- B3NSc3 in R-3m: PBEsol volume of the unit cell (hexagonal axes) 473.8 Å³, number of formula units Z 6
- Hf2NbTe8Zr in P-3m1: PBE+D3(BJ) volume of the unit cell 327.3 Å³, number of formula units Z 1, volume per atom 27.27 Å³
- CeLaN2 in R-3m: r2SCAN volume of the unit cell (hexagonal axes, Z = 3) 208.1 Å³
- InRh4V4Zn3 in I4mm: optPBE-vdW (remark: doubtful: it relaxed to a cell whose proportions differ from the given one's by over 8%) volume of the unit cell 362.7 Å³, number of atoms in the cell 24, volume per atom 15.11 Å³
- Ni2MnCu in C2/c: HSE06 (remark: not the ground state) volume of the unit cell 200.3 Å³, number of atoms in the cell 16
- Y2PdSn3 in Cm: MACE-MPA-0 (machine-learned potential) volume of the unit cell (12 atoms) 295.7 Å³, volume per atom 24.65 Å³
- face-centered cubic gold: PBE volume of the unit cell 71.84 Å³, number of atoms in the cell 4
- PSiTa in P4/nmm: rev-vdW-DF2 volume of the unit cell 91.06 Å³, number of atoms in the cell 6, volume per atom 15.18 Å³
- SrLaPt in Pmmn: r²SCAN+rVV10 volume of the unit cell 219.4 Å³, number of atoms in the cell 6
- SiS2 in Pna21: HISS volume of the unit cell 262.6 Å³, number of atoms in the cell 12, volume per atom 21.89 Å³
- Li3AgCl4 in Cmmm: r2SCAN volume of the unit cell (Z = 2) 292.6 Å³
- indium metal in I4/mmm: vdW-DF2 volume of the unit cell (2 atoms) 65.84 Å³, volume per atom 32.92 Å³